DFT results

Bi2In4S9(001)/Si(100) junction, fit 4
functional: r2SCAN+rVV10
minimum distance across the interface d_min: 2.14 Å

ScRuPtSn (I-4m2)
functional: LDA
ΔHf: -0.75 eV per atom

TlAgTe (Pnma), Fe atom occupying an Ag lattice site (FeAg), at the chemical potential limit most favorable to the defect
functional: r2SCAN+rVV10 with HSE06 band edges
formation energy in the +2 charge state with the Fermi level at the valence band maximum: 0.14 eV
formation energy in the +1 charge state with the Fermi level at the valence band maximum: 0.24 eV
formation energy in the 0 charge state with the Fermi level at the valence band maximum: 1.06 eV
formation energy in the -1 charge state with the Fermi level at the valence band maximum: 2.52 eV
formation energy in the -2 charge state with the Fermi level at the valence band maximum: 4.03 eV

C7H8ClCuN3O2 (P-1)
functional: r2SCAN+rVV10
formation energy relative to the convex hull: 210 meV per atom
cohesive energy of the solid: 4.76 eV per atom
density: 2.09 g cm⁻³

BaSc2Sb2 (I4/mmm)
functional: r2SCAN+rVV10
atomic volume: 31.0 Å3/atom

YZnSi (P63/mmc)
functional: r2SCAN
Vzz(Si): 0.09 ×10²¹ V/m²
Si-site field-gradient asymmetry parameter: 0.00

Li4IrO5 (I4/m)
functional: r2SCAN
magnetization M: 0.00 μB per atom

Al5N3As2 (Cm)
functional: r2SCAN
ΔHf: -0.91 eV per atom

pyrochlore Y2Mn2O7
functional: r2SCAN
ΔHf: -2.95 eV per atom

Ta3Mo2Pt (P4/mmm)
functional: r2SCAN
remark: metallic, and in good metals electrons carry most of the heat
bulk/shear modulus ratio: 2.98
vl: 4.79 km s⁻¹
transverse sound velocity: 2.31 km s⁻¹
average acoustic velocity: 2.59 km s⁻¹
θD: 302 K
minimum lattice thermal conductivity κ_min: 0.80 W/(m·K)

TiFeNiGa (F-43m)
functional: r2SCAN
magnetization M: 0.00 μB per atom

La3SnO2 (Fmmm)
functional: r2SCAN
lattice constant a: 6.822 Å
cell parameter along the b axis: 6.826 Å
c lattice constant: 12.24 Å
density: 6.610 g cm⁻³
mean nearest-neighbour distance: 2.605 Å
average distance between Sn and its 22 nearest neighbours: 3.894 Å

BaZn(BO3)F (P-6), F vacancy (VF), at the chemical potential limit most favorable to the defect
functional: r2SCAN with HSE06 band edges
formation energy in the +1 charge state with the Fermi level at the valence band maximum: -2.92 eV
formation energy in the 0 charge state with the Fermi level at the valence band maximum: 1.40 eV
formation energy in the -1 charge state with the Fermi level at the valence band maximum: 4.99 eV

Zr3Ru4Ga (R-3m)
functional: r2SCAN
bulk modulus B0: 200 GPa

Nb4Fe2C (Fd-3m)
functional: r2SCAN
closest Nb–C contact distance: 2.19 Å
closest Nb–Fe contact distance: 2.54 Å

ordered Sn0.125Ge0.875 (P-4m2)
functional: GFN1-xTB (tight binding)
atomic volume: 25.2 Å3/atom

BaPt(BO3)2 (R-3)
functional: r2SCAN
remark: without LO-TO splitting
ω_max(Γ): 1266 cm^-1

AuCrS2 (R-3m), (10-10) biaxial strain, ε∥ = +2%, ε⊥ = 0
functional: r2SCAN50
largest local spin magnetic moment μ_spin: 3.063 Bohr magnetons
ΔE vs. the undeformed cell: 13.59 meV per atom
average in-plane stress (σxx + σyy)/2 (tensile > 0): 5.387 GPa

scandium tellurite (Sc2(TeO3)3) (P63/m), T = 300 K
functional: r2SCAN
phonon frequency at which cumulative κ_lat reaches 50% of the total: 31 cm^-1
phonon frequency at which cumulative κ_lat reaches 90% of the total: 136 cm^-1

Tl2Pb3CeSe6 (C2/m)
functional: r2SCAN+rVV10
formation energy relative to the convex hull: 24 meV per atom
cohesive energy of the solid: 3.79 eV per atom
density: 7.68 g cm⁻³
energy of formation including the spin-orbit interaction: -0.835 eV per atom

BiCd(BF4)F6 (P21/c)
functional: r2SCAN
ΔHf: -2.46 eV per atom

NpSeI (Pmmn)
functional: r2SCAN+rVV10
CB effective mass mn* within the layers: 2.0 m0
electron DOS effective mass: 5.1 m0
effective density of states in the conduction band at 300 K: 2.9e+20 cm⁻³
ΔE to next CB (same spin): 0.00 eV
effective hole mass: 1.5 m0
hole eff. mass (in-plane): 1.0 m0

ordered MgS0.5Te0.5 (P-4m2)
functional: HSE06
density: 3.124 g cm⁻³
mean nearest-neighbour distance: 2.565 Å

Sr2Pt4AgGe3 (P-4m2)
functional: r2SCAN
number of electrons in occupied 5d states per Pt atom: 9.1
EF-referenced center of mass of the occupied Pt 5d partial DOS: -3.47 eV
number of electrons in occupied 4d states per Ag atom: 9.8
EF-referenced center of mass of the occupied Ag 4d partial DOS: -4.87 eV
number of electrons in occupied 4s states per Ge atom: 1.6
EF-referenced center of mass of the occupied Ge 4s partial DOS: -9.06 eV